crystal; space group; method; formation energy [eV/atom]
CSi₅; P2/c, #13; PET-OMat-S (machine-learned potential); 0.1
titanium nickel silicide (Ti₃Ni₄Si₄); Immm, #71; r²SCAN; -0.8